First-principles data

CaLa2MgRu (P4/mmm) was studied in r²SCAN, where its volume of the unit cell equals 161.4 Å³ and its number of formula units Z equals 1. Within r²SCAN, AmFeC₂ (#38) is found to have a volume of the unit cell of 104.8 Å³ and a number of atoms in the cell of 8. Within HISS, Ru₂CoAl₃ (#65) is found to have a cell volume V of 148.9 Å³, a number of atoms in the cell of 12 and a volume per atom of 12.41 Å³. Within r²SCAN, Fe₇O₁₂ (#204) is found to have a unit-cell volume of 391.4 Å³ and a number of atoms in the cell of 38.